First-principles data

| compound | symmetry | functional | result |
|---|---|---|---|
| lead iron fluoride (PbFe2F8) | No. 121 | r²SCAN+U | volume per atom 13.5 Å³/atom |
| Sr4Zn6F19 | I23 | r2SCAN meta-GGA | CIELAB lightness L* 10; CIE a* -2; CIELAB b* (+ yellow, − blue) -14; C* 14 |